Simulation summary

[r2SCAN] orthorhombic In3Nb12Si (Pmmm, #47): mean Bader charge on niobium atoms = 0.30 e, mean Bader charge on indium atoms = -0.80 e, mean Bader charge on silicon atoms = -1.17 e
[r²SCAN+rVV10] monoclinic WTeSe (C2/m, #12): absorption cross section per unit volume of a small sphere in water from 400 to 700 nm = 6.2 μm²/μm³, absorption cross section per unit volume of a small sphere in water from 700 to 1350 nm = 4.2 μm²/μm³
[r²SCAN+U+rVV10] monoclinic K2Ni(CO3)2·4H2O (P21/c, #14): bulk modulus divided by modulus of rigidity = 3.01, longitudinal elastic wave velocity (vl) = 4.39 km s⁻¹, transverse speed of sound = 2.11 km s⁻¹, mean sound velocity vm = 2.37 km s⁻¹, characteristic Debye temperature Θ = 330 K, κ_min = 1.0 W/mK
[HSE03] monoclinic Sc6As2PSe3 (C2/m, #12): DOS within ~0.4 eV of EF = 0.343 states/eV per atom
[HSE06] C14H12N2O6Zn (C2/c): calculated direct gap Eg^dir = 3.14 eV, calculated Eg^SOC = 3.13 eV
[r²SCAN+rVV10 with HSE06 band edges] SiC(110) (F-43m) deposited on BaSe3(100): VBO (SiC relative to BaSe3) = -1.19 eV, CBO (SiC relative to BaSe3) = -0.821 eV
[r²SCAN+rVV10] CsSb5S8 (Cm): net magnetic moment μ = 0.00 μB/atom
[r2SCAN] orthorhombic TiGeO4 (Cmmm, #65): elastic constant C44 = 122 GPa, elastic constant C55 = 166 GPa, elastic constant C66 = 55.9 GPa
[WC] orthorhombic SnCu2Te3 (Imm2, #44): calculated Eg = 0.00 eV
[r2SCAN] tetragonal PdAgO2 (I4122, #98): 4d orbital population per Ag atom (occupied states) = 9.4, occupied Ag 4d band centre relative to the VBM = -3.94 eV, 4d orbital population per Pd atom (occupied states) = 8.5, occupied Pd 4d band centre relative to the VBM = -2.54 eV, 2p orbital population per O atom (occupied states) = 4.9, occupied O 2p band centre relative to the VBM = -4.55 eV
[r²SCAN + spin-orbit coupling] monoclinic YAgKCl5 (C2/c, #15): valence-band spin-splitting energy = 0.00 meV, spin-splitting coefficient αVB = 0.00 eV Å, conduction-band spin splitting Δc = 0.00 meV, conduction band spin splitting parameter αc = 0.00 eV Å
[r2SCAN] ScNbSi2 (P2/c) (remark: metallic, and in good metals electrons carry most of the heat): bulk modulus divided by modulus of rigidity = 1.61, longitudinal elastic wave velocity (vl) = 7.42 km s⁻¹, transverse speed of sound = 4.33 km s⁻¹, mean sound velocity vm = 4.80 km s⁻¹, characteristic Debye temperature Θ = 563 K, κ_min = 1.4 W/mK
[r2SCAN] Y2Ni2Se (R-3m): electric field gradient (EFG) Vzz at selenium nuclei = 1.09 ×10²¹ V/m², (Vxx − Vyy)/Vzz at the Se site = 0.00
[r²SCAN+rVV10] cubic potassium bromide (KBr) (Pm-3m, #221): maximum phonon frequency = 162 cm⁻¹, maximum ωLO(Γ) = 162 cm⁻¹, mean phonon frequency = 92 cm⁻¹, Debye characteristic temperature from the first moment of the phonon spectrum = 176 K, largest gap in the phonon spectrum = 0 cm⁻¹, zero-point energy (ZPE) = 17.1 meV per atom [expt.: KBr (phase not stated): zone-centre LO phonon 166 cm⁻¹ (at 5 K or lower, direct optical techniques); KBr (rock salt, Fm-3m): Debye temperature 177 K]
[r2SCAN] cubic Cu3TaPo4 (P-43m, #215): mean atomic volume = 28.3 Å^3/atom
[r2SCAN] orthorhombic Y3CO2 (Immm, #71): avg. Bader vol. (Y) = 13.8 Å3, avg. Bader vol. (C) = 18.7 Å3, avg. Bader vol. (O) = 14.2 Å3
[r²SCAN+U] MnSe3O9 (Cc) (remark: without LO-TO splitting): highest-frequency Γ mode without LO–TO splitting = 986 cm⁻¹
[r2SCAN] cubic Al2Ni6Ho3 (Im-3m, #229): unscreened intraband plasma energy = 2.35 eV, lowest plasmon excitation energy = 14.08 eV, quasi-static Q_LSPR (−ε1/ε2) at 633 nm = 0.38, fraction of incident sunlight absorbed by an opaque specimen = 39 %, daylight transmittance of a 10 nm film = 21 %, average interband ε₂ between 800 and 2500 nm = 45
[PBEsol] monoclinic BeCsBrCl2 (Cc, #9), ε_[100] = +2.4%, uniaxial: ε(0) = 5.4
[SOGGA11] tetragonal Ni2TiSi2 (P4/mbm, #127): formation energy per atom = -0.39 eV atom⁻¹
[r²SCAN+rVV10] rhombohedral BiLa2S (R-3m, #166): ρ = 7.06 g/cm³, decomposition energy (negative if stable) = 68 meV per atom, cohesive energy = 5.34 eV atom⁻¹, N(EF) = 0.51 per eV per atom
[r2SCAN] Pd6Cu5P (Immm): bulk resistivity times mean free path along the axis where the product is largest = 18.4 ×10⁻¹⁶ Ω m²
[r2SCAN] orthorhombic Pb2CdS3 (Immm, #71), with the lattice vectors of MgPb2S3: lowest q = 0 optical phonon frequency ν_opt (minus sign if imaginary) = 22.90 cm⁻¹
[r2SCAN] trigonal Ba3Ge6O12N2 (P-3, #147): N NQCC (absolute value) = 2.82 MHz, highest ν_NQR(N) = 2.12 MHz
[r²SCAN+U shifted to the HSE06 gap] monoclinic InFeAc2O6 (C2/m, #12): lowest photon energy with direct absorption coefficient α_dir ≥ 1 μm⁻¹ = 3.88 eV, calculated offset of the absorption onset above the band gap = 0.42 eV, lowest photon energy with direct absorption coefficient α_dir ≥ 10 μm⁻¹ = 4.57 eV, absorption coefficient at 589 nm from direct transitions = 0.00 per μm, ideal solar conversion efficiency of a 0.5 micron thick PV cell without phonon-assisted absorption = 0.2 %
[r2SCAN] rhombohedral Ga4Ir2RhLa (R-3m, #166): mean atomic volume = 17.3 Å^3/atom
[r2SCAN] hexagonal Ag2Ba (P6/mmm, #191): vibrational free energy at 50 K = 12 meV per atom, vibrational free energy at 100 K = 3 meV per atom, vibrational free energy at 200 K = -33 meV per atom, vibrational free energy at 298 K = -80 meV per atom, vibrational free energy at 600 K = -271 meV per atom, vibrational free energy at 1000 K = -583 meV per atom
[r²SCAN+U] Np6PuO12 (P-1): magnitude of the Pu spin magnetic moment with spin-orbit coupling = 4.15 μ_B, total spin moment M_spin with spin–orbit coupling (SOC) = 25.08 μB per formula unit
[SCAN+rVV10] hexagonal Nb2WC2Si (P63/mmc, #194): DOS within ~0.4 eV of EF = 0.517 states/eV per atom
[r2SCAN] orthorhombic SnGa3Ca4 (Pmm2, #25): position of the reflectivity dip = 450 nm, reflectivity at the dip = 40 %
[r2SCAN] DyIr2Si2 (P4/nmm) (remark: metallic, and in good metals electrons carry most of the heat): electron thermal conductivity ke at room temperature (WF law) = 18 W/mK, bulk modulus divided by modulus of rigidity = 2.77, longitudinal elastic wave velocity (vl) = 4.90 km s⁻¹, transverse speed of sound = 2.42 km s⁻¹, mean sound velocity vm = 2.72 km s⁻¹, characteristic Debye temperature Θ = 318 K, κ_min = 0.84 W/mK
[r²SCAN+U] tetragonal VMg6CaO8 (P4/mmm, #123), T = 300 K: frequency below which phonons contribute 50% of κL = 104 cm⁻¹, frequency below which phonons contribute 90% of κL = 260 cm⁻¹